Task: estimate the DFT (PBE) result for Be2C (space group Fm-3m).
Answer: unit-cell volume (12 atoms) 81.12 Å³ and volume per atom 6.760 Å³

Q: What does r2SCAN meta-GGA give for BaAgAu2Zn (space group I-4m2)?
A: The unit-cell volume (10 atoms) is 237.3 Å³.

Q: What does PET-OMAD-S (machine-learned potential) give for AgAl3 (space group Pmmn)?
A: The unit-cell volume is 129.3 Å³, the number of formula units Z is 2 and the volume per atom is 16.16 Å³.

Q: What does DFT (PBEsol) give for Rb2SnCl4Br2 (space group I4/mmm)?
A: The unit-cell volume (Z = 2) is 545.7 Å³.